DFT results

1. KLiSeO3 (space group Cc), wavelength: 1064: crystal optics for second-harmonic generation (r2SCAN's bands, shifted to HSE06's gap) walk-off angle ρ for the best phase-matched direction at 1064 nm 2.8 degrees, optical birefringence at 1064 nm 0.073, minimum phase-matchable second-harmonic wavelength λ$_{SH}$ 270 nm
2. Ti$_{2}$PbBaO$_{6}$ (space group No. 38), wavelength: 1064: crystal optics for second-harmonic generation (r2SCAN's bands, shifted to HSE06's gap) walk-off angle ρ for the best phase-matched direction at 1064 nm 2.8 degrees, optical birefringence at 1064 nm 0.118, minimum phase-matchable second-harmonic wavelength λ$_{SH}$ 432 nm
3. IrCaRbH$_{6}$ (space group No. 156), wavelength: 1064: crystal optics for second-harmonic generation (r2SCAN's bands, shifted to HSE06's gap) walk-off angle ρ for the best phase-matched direction at 1064 nm 4.8 degrees, optical birefringence at 1064 nm 0.152, minimum phase-matchable second-harmonic wavelength λ$_{SH}$ 283 nm